At the DFT (PBEsol) level, AgCuSc2Se4 in I-42m shows a unit-cell volume of 399.1 Å³, a number of formula units Z of 2 and a volume per atom of 24.94 Å³.

According to DFT-LDA, Zr4N in Pm-3m, no. 221 has a unit-cell volume of 89.64 Å³ and a number of atoms in the cell of 5.

At the PET-OMat-S (machine-learned potential) level, Na2MoO4 in Cmcm, no. 63 shows a unit-cell volume (28 atoms) of 437.0 Å³.

According to SevenNet-l3i5 (machine-learned potential), Te2MoO9 in Cmmm has a unit-cell volume (24 atoms) of 363.3 Å³.

At the r2SCAN+rVV10 level, MgIn5Se8 in F-43m, no. 216 shows a unit-cell volume (Z = 4) of 1478 Å³.

According to MACE-MPA-0 (machine-learned potential), MgYSn2 in I4/mmm has a unit-cell volume (Z = 2) of 201.6 Å³ and a volume per atom of 25.20 Å³.

According to SevenNet-l3i5 (machine-learned potential), MgZnO2 in Pmc21, no. 26 has a unit-cell volume of 98.69 Å³ and a number of formula units Z of 2.

At the vdW-DF3-opt2 level, HfGeTe4 in Cmc21, no. 36 shows a unit-cell volume (Z = 4) of 698.2 Å³.

At the HISS level, PtNi in R-3m, no. 166 shows a unit-cell volume (hexagonal axes) of 81.36 Å³ and a number of atoms in the cell of 6.

At the DFT (r2SCAN) level, Hf2N2S in P-3m1 shows a unit-cell volume (5 atoms) of 70.61 Å³.

At the hybrid DFT (HSE06) level, Ti4RuPd in P4/mmm, no. 123 shows a unit-cell volume (Z = 1) of 92.34 Å³.

According to PET-OMAD-S (machine-learned potential), AuBC4N4 in P-43m, no. 215 has a unit-cell volume of 182.0 Å³, a number of atoms in the cell of 10 and a volume per atom of 18.20 Å³.

At the DFT (r2SCAN) level, WPt2S4Te2 in C2/m shows a unit-cell volume of 412.4 Å³, a number of atoms in the cell of 18 and a volume per atom of 22.91 Å³.

At the DFT (r2SCAN) level, Ta4Ag3Al4C2 in Pm, no. 6 shows a unit-cell volume (Z = 2) of 398.1 Å³.

At the DFT (PBEsol) level, Sr2FeO2Cl2 in I4/mmm, no. 139 shows a unit-cell volume of 240.0 Å³ and a number of formula units Z of 2.

At the hybrid DFT (HSE06) level, NaGeN in P63mc, no. 186 shows a unit-cell volume (6 atoms) of 85.50 Å³.

At the DFT (PBEsol) level, defect chalcopyrite ZnIn2Te4 shows a unit-cell volume (Z = 2) of 458.2 Å³.

According to SG4, LaSc2RhZn2 in I4mm, no. 107 has a unit-cell volume of 476.4 Å³ and a number of atoms in the cell of 24.

At the optB86b-vdW level, TaW3 in Pm-3m, no. 221 shows a unit-cell volume of 67.09 Å³, a number of formula units Z of 1 and a volume per atom of 16.77 Å³.

According to PW91, simple cubic Sb has a unit-cell volume (1 atom) of 30.85 Å³.

According to rev-vdW-DF2, InAlGaSe3 in Cm, no. 8 has a unit-cell volume (Z = 4) of 637.9 Å³ and a volume per atom of 26.58 Å³.

At the WC level, ordered Hg0.5Zn0.5Te in P63mc, no. 186 shows a unit-cell volume (8 atoms) of 248.7 Å³.

At the DFT-LDA level, Sn2HfZrO6 in P4/mmm, no. 123 shows a unit-cell volume of 136.0 Å³ and a number of atoms in the cell of 10.

According to DFT (PBEsol), alpha-Dy2S3 has a unit-cell volume of 412.6 Å³ and a number of atoms in the cell of 20.